Computed values

Within HSE06, monoclinic La$_6$As$_2$SbBi$_2$P (C2/m) is found to have a volume of the conventional unit cell of 774.2 Å³ and a number of atoms in the cell of 24.

Within EAM (force field), orthorhombic CoNi (Pnma) is found to have a volume of the conventional unit cell (Z = 4) of 88.35 Å³ and a volume per atom of 11.04 Å³.

monoclinic TiHf$_2$VO$_8$ (P2) was studied in PBEsol, where its volume of the conventional unit cell (12 atoms) equals 148.5 Å³.

Within r²SCANh, hexagonal Dy$_3$CuSiSe$_7$ (P6$_3$) is found to have a volume of the conventional unit cell (Z = 2) of 549.1 Å³ and a volume per atom of 22.88 Å³.

tetragonal Hf$_2$Ni$_2$Ir$_2$ZnAl (P$\bar{4}$m2) was studied in r2SCAN, where its volume of the conventional unit cell equals 118.2 Å³ and its number of atoms in the cell equals 8.

Within LDA, trigonal Sn$_2$Ga$_2$S$_5$ (P$\bar{3}$m1) is found to have a volume of the conventional unit cell (9 atoms) of 179.2 Å³ and a volume per atom of 19.91 Å³.

LaPtGaN (P4/nmm) was studied in r2SCAN, where its volume of the conventional unit cell (Z = 2) equals 141.2 Å³.

Within PBE, TiSi3O8 (C2) is found to have a volume of the conventional unit cell (24 atoms) of 383.7 Å³.

orthorhombic TiPd$_5$ (Cmmm) was studied in mBEEF, where its volume of the conventional unit cell equals 175.8 Å³ and its number of formula units Z equals 2.

Within PBEsol, monoclinic ZrMoWTiO$_8$ (Pm) is found to have a volume of the conventional unit cell of 137.1 Å³, a number of formula units Z of 1 and a volume per atom of 11.43 Å³.

Within r²SCAN+rVV10, monoclinic AuAg$_3$In$_2$ (Pm) is found to have a volume of the conventional unit cell (6 atoms) of 112.2 Å³.

CdSn2As2 (I41/amd) was studied in r²SCAN+rVV10, where its volume of the conventional unit cell equals 591.8 Å³ and its number of formula units Z equals 4.

Within PET-OMat-S (machine-learned potential), Sr3CaSe8 (P2) is found to have a volume of the conventional unit cell of 350.9 Å³ and a number of formula units Z of 1.

Co5NiPt3 (P31m) was studied in r²SCAN+rVV10, where its volume of the conventional unit cell (9 atoms) equals 112.0 Å³ and its volume per atom equals 12.44 Å³.

orthorhombic ScAl$_2$N$_3$ (Imm2) was studied in SCAN+rVV10, where its volume of the conventional unit cell (Z = 2) equals 139.2 Å³.

triclinic HfScAu$_8$Zn$_2$ (P$\bar{1}$) was studied in PBEsol, where its volume of the conventional unit cell equals 204.1 Å³ and its number of formula units Z equals 1.

zinc-blende SiGe was studied in HSE06, where its volume of the conventional unit cell equals 170.7 Å³ and its number of atoms in the cell equals 8.

LiPdH (P4/mmm) was studied in r²SCAN+SOC, where its volume of the conventional unit cell equals 30.26 Å³, its number of formula units Z equals 1 and its volume per atom equals 10.09 Å³.

rhombohedral Sc$_2$InSe (R3m) was studied in r2SCAN, where its volume of the conventional unit cell (hexagonal axes, 12 atoms) equals 271.8 Å³.

Within HSE06+D3, cubic SrCl$_2$ is found to have a volume of the conventional unit cell (Z = 4) of 338.8 Å³.

cubic LiCu$_3$ (Pm$\bar{3}$m) was studied in PBEsol, where its volume of the conventional unit cell (4 atoms) equals 45.78 Å³.

tetragonal Ni$_4$IrSnP (P4/mmm) was studied in r2SCAN, where its volume of the conventional unit cell (Z = 1) equals 89.67 Å³.

KInS2 (R-3m) was studied in PET-OMat-S (machine-learned potential), where its volume of the conventional unit cell (hexagonal axes, 12 atoms) equals 295.9 Å³.

Within r2SCAN, rhombohedral RuRh$_{36}$Sn$_{23}$ (R3) is found to have a volume of the conventional unit cell (hexagonal axes, Z = 3) of 3191 Å³ and a volume per atom of 17.73 Å³.

tetragonal KCaAlF$_6$ (P4$_2$/mmc) was studied in PBE, where its volume of the conventional unit cell (Z = 2) equals 277.0 Å³ and its volume per atom equals 15.39 Å³.

Within r2SCAN, tetragonal CaThN$_2$ (I4$_1$/amd) is found to have a volume of the conventional unit cell (Z = 4) of 267.8 Å³ and a volume per atom of 16.74 Å³.

tetragonal CaH$_2$GeO$_4$ (I$\bar{4}$2d) was studied in r2SCAN, where its volume of the conventional unit cell (Z = 4) equals 327.0 Å³.

Within PET-OMat-S (machine-learned potential), CaAuSi (P-6m2) is found to have a volume of the conventional unit cell (Z = 1) of 66.68 Å³.

Within r2SCAN, orthorhombic Hf$_4$SiN$_2$ (Cmcm) is found to have a volume of the conventional unit cell (28 atoms) of 410.8 Å³ and a volume per atom of 14.67 Å³.

Within r2SCAN, cubic Mn (Fm$\bar{3}$m) is found to have a volume of the conventional unit cell of 41.81 Å³ and a number of atoms in the cell of 4.

tetragonal AlN (P4$_2$/mnm) was studied in PET-MAD-S 1.6 (machine-learned potential), where its volume of the conventional unit cell (Z = 4) equals 86.57 Å³.

Within PBEsol, CrW3 (Fm-3m) is found to have a volume of the conventional unit cell (16 atoms) of 234.9 Å³.